First-principles data

[hybrid DFT (HSE06)] wurtzite-derived Zn3MoN4, point defect S_N (site 2 of 3), 1 of 16 replaced: a = 6.586 Å, b-axis length = 5.692 Å, c = 5.365 Å, average nearest-neighbor distance at the 4-coordinate dopant site = 2.309 Å, change in cell volume per atom = 3.127 %